Calculated properties

Within r2SCAN+rVV10, amorphous Sb$_{16}$Se$_{20}$Te$_{64}$ (remark: a learned potential made the glass) is found to have a density ρ of 5.64 g/cm³.

Ag$_2$F$_9$Rb$_3$Zn (space group P-3m1, trigonal) was studied in r2SCAN, where its volume equals 15.6 Å3/atom.

Within r2SCAN, the 119Sn Mössbauer resonance in AsBa$_2$In$_2$Sn$_2$ (space group C2/m, monoclinic) is found to have a Sn isomer shift δ (vs. CaSnO$_3$ or SnO$_2$) of 2.23 mm/s, a tin quadrupole splitting Δ of 1.56 mm/s, a tin electric field gradient (V$_{zz}$) of -18.4 ×10²¹ V/m² and a Sn quadrupolar asymmetry parameter η$_Q$ of 0.38.

Nb(211) (Nb-terminated, with Nb beneath) was studied in r2SCAN, where its surface energy per unit area equals 2.53 J/m^2. Experiment gives Nb (Im-3m) a mean surface energy of 2.1 J/m² (high temperature, printed temperature unit doubtful).

Within r2SCAN, Pd$_2$SiY$_2$ (space group C2/c, monoclinic) is found to have an average Bader charge of Y of 1.66 e, an average Bader charge of Pd of -1.21 e and an average Bader charge of Si of -0.90 e.

LiMnSe$_4$U (space group Imma, orthorhombic) was studied in r2SCAN+rVV10, where its saturation magnetisation μ_0M_s equals 0.41 T and its degree of spin polarisation at the Fermi energy equals 100 %.

cubic antiperovskite Ca$_3$NSn was studied in r2SCAN (remark: metallic, and in good metals electrons carry most of the heat), where its K/G equals 1.49, its longitudinal wave speed c$_L$ equals 5.52 km s⁻¹, its v$_t$ equals 3.29 km s⁻¹, its Debye sound velocity v$_D$ equals 3.64 km s⁻¹, its Debye temperature equals 379 K and its lower limit of lattice thermal conductivity equals 0.82 W/m-K.

HgPb$_2$SSe$_2$ (space group Imm2, orthorhombic) was studied in vdW-DF3-opt2, where its density of states within about 0.2 eV of the Fermi energy equals 0.147 states/eV per atom.

Within HSE06, CaCl$_3$FTl$_2$ (space group Immm, orthorhombic) is found to have a computed energy gap of 3.96 eV.

Within r2SCAN+rVV10, AlInNa$_2$S$_4$ (space group I-4, tetragonal) is found to have a 5s-projected electron count per In site in the occupied bands of 0.9, an occupied In 5s band centre relative to the VBM of -5.75 eV, a 5p-projected electron count per In site in the occupied bands of 1.5, a 3p-projected electron count per Al site in the occupied bands of 1.6, a 3p-projected electron count per S site in the occupied bands of 4.9 and an occupied S 3p band centre relative to the VBM of -1.48 eV.

RbLi3S2 (space group C2/m) was studied in HSE06, where its computed smallest valence-to-conduction band separation at the same k-point equals 4.14 eV and its computed band gap including spin-orbit coupling equals 4.14 eV.

AgBaMg$_3$ (space group P2$_1$/m, monoclinic) was studied in r2SCAN, where its C44 equals 9.3 GPa, its C55 equals 19.9 GPa, its C66 equals 4.0 GPa, its C15 equals -1.7 GPa, its C25 equals -5.5 GPa and its C35 equals 2.6 GPa.

Within HSE06, neutral $\mathrm{As_{Si}}$ (site 2 of 3) in a sheet of AsSi (36-atom cell, As-rich) (remark: doubtful: it includes the strain energy of another functional's geometry) is found to have a ΔE$_f$ of 1.14 eV.

AgHgSI (space group P212121) was studied in HSE06, where its computed smallest valence-to-conduction band separation at the same k-point equals 2.56 eV, its density ρ equals 6.21 g/cm³ and its formation energy ΔE$_{cp}$ relative to the most competing phases equals -2 meV per atom. In the lab, AgHgSI (high-temperature orthorhombic) shows a density of 6.67 g/cm³ (directly measured density).

Within r2SCAN, the 151Eu Mössbauer resonance in Cs$_2$EuO$_{12}$P$_4$ (space group I-4, tetragonal) is found to have a Eu isomer shift relative to EuF$_3$ of -15.7 mm/s, an e²qQ for Eu of -7.00 mm/s, a europium electric field gradient (V$_{zz}$) of -5.57 ×10²¹ V/m² and a Eu quadrupolar asymmetry parameter η$_Q$ of 0.00.

Na$_2$NiO$_4$Tl (space group P2/m, monoclinic) was studied in r2SCAN+U, where its average Bader charge of Na equals 0.87 e, its average Bader charge of Tl equals 1.50 e, its average Bader charge of Ni equals 1.41 e and its average Bader charge of O equals -1.16 e.

Within r2SCAN+rVV10, CaSb$_2$SrZn (space group Cmc2$_1$, orthorhombic) is found to have a C44 of 18.5 GPa, a C55 of 32.9 GPa and a C66 of 42.7 GPa.

B$_4$LaMo (space group Pbam, orthorhombic) was studied in r2SCAN shifted to the HSE06 gap, where its refractive index n along [100] at λ = 589 nm equals 3.73, its refractive index n$_b$ at 589 nm equals 4.24 and its n (E ∥ c, λ = 589 nm) equals 4.28.

Within HSE06, Li$_3$Np$_3$RuS$_8$ (space group R-3m, rhombohedral) is found to have a computed energy gap of 0.00 eV.

Au$_3$Cs(01-18) (space group R-3m, rhombohedral) was studied in r2SCAN+rVV10, where its surface energy per unit area equals 0.56 J/m^2.

the crystalline MoTiN$_2$/a-HfO$_2$ interface, with 2 O/nm² at the interface was studied in r2SCAN with HSE06 band edges (remark: a learned potential made the glass; doubtful), where its barrier height Φ$_{Bp}$ equals 3.514 eV.

Within PBEsol, YCo2BGe (space group I4mm) is found to have a softest optical mode frequency at q = 0 (negative if unstable) of 176.1 cm^-1, a phonon-limited in-plane resistivity ρ$_{ab}$ at 300 K of 23.04 μΩ cm, a phonon contribution to the c-axis resistivity at 300 K of 8.009 μΩ cm, an electron-phonon coupling strength λ of 0.257 and an electron mean free path (EMFP) at 300 K of 8.692 nm.

N-type conduction in CaN$_{10}$Si$_7$ (space group Pc, monoclinic) was studied in r2SCAN + SOC, where its Seebeck coefficient (1e+18 cm⁻³ doping, 300 K) equals -419 μV K⁻¹, its Seebeck coefficient (1e+19 cm⁻³ doping, 300 K) equals -227 μV K⁻¹, its Seebeck coefficient (1e+20 cm⁻³ doping, 300 K) equals -77 μV K⁻¹ and its Seebeck coefficient (1e+21 cm⁻³ doping, 300 K) equals -9 μV K⁻¹.

an AlN(10-10) (P6$_3$mc)/CaSc$_2$O$_4$(101) (Pnma) heterostructure was studied in r2SCAN+rVV10 with HSE06 band edges, where its valence band offset of AlN with respect to CaSc$_2$O$_4$ equals 1.58 eV and its conduction band offset of AlN with respect to CaSc$_2$O$_4$ equals 2.03 eV.

Within r2SCAN, C$_3$Zr$_4$ (space group C2/m, monoclinic) is found to have a minimum Zr–C interatomic distance of 2.26 Å.

Nb$_2$Ni (space group I4/mcm, tetragonal) was studied in r2SCAN, where its superconducting pairing gap equals 0.97 meV, its superconducting gap spread equals 34 %, its London magnetic penetration depth equals 67 nm, its superconducting coherence length equals 34 nm, its renormalized Sommerfeld coefficient γ$_0$(1 + λ$_{ep}$) equals 15 mJ/(K² mol of formula units) and its DOS at E$_F$ summed over both spin channels equals 1.17 per eV per atom.

Within r2SCAN+rVV10, Ca$_3$ScSe$_8$Y$_3$ (space group R-3m, rhombohedral) is found to have a reflectivity (450 nm) of 18 %, a reflectivity (550 nm) of 14 %, a reflectivity (633 nm) of 11 % and a reflectivity (650 nm) of 10 %.

Within r2SCAN+DMFT at 600 K with a fixed double counting, FeNi$_6$Ti (space group P4/mmm, tetragonal) (double counting: fixed, kelvin: 600) is found to have a relative DMFT spectral weight of the magnetic ions at the poorer gap edge (taken as 0 for no gap or a gap set by a wide band) of 0.00 %.

Na2PbCd3O6 (space group P3112) (temperature: 300) was studied in Boltzmann equation in r2SCAN, where its r2SCAN BTE lattice thermal conductivity at 300 K, averaged over x, y and z equals 2.81 W/m-K, its lattice contribution to the thermal conductivity along the least conducting axis at 300 K, calculated by solving the BTE with the r²SCAN functional equals 2.10 W/m-K, its ratio of κ$_L$ in the most conductive direction to that in the least conductive at 300 K (Boltzmann transport, r²SCAN) equals 1.51, its average frequency-normalised phonon broadening at 300 K at the r2SCAN level equals 3.7 % and its relative coherence contribution to the lattice thermal conductivity at 300 K (r2SCAN) equals 19 %.

ordered Rb0.5K0.5I (space group R-3m, no. 166) was studied in r2SCAN+rVV10, where its minimum K–I interatomic distance equals 3.52 Å and its minimum Rb–I interatomic distance equals 3.64 Å.

NbTeSe4 (space group C2/c) was studied in r2SCAN+D3(BJ), where its mean separation ⟨d⟩ between tellurium and its 4 closest neighbors equals 2.740 Å and its mean separation ⟨d⟩ between niobium and its 4 closest neighbors equals 2.593 Å.

Within r2SCAN, B$_5$Ir$_3$Mo$_2$ (space group Imm2, orthorhombic) is found to have a 4d-projected electron count per Mo site in the occupied bands of 5.1, a centroid of the occupied Mo 4d PDOS (E$_F$ = 0) of -3.75 eV, a 5d-projected electron count per Ir site in the occupied bands of 7.8, a centroid of the occupied Ir 5d PDOS (E$_F$ = 0) of -4.03 eV, a 2p-projected electron count per B site in the occupied bands of 2.4 and a centroid of the occupied B 2p PDOS (E$_F$ = 0) of -5.20 eV.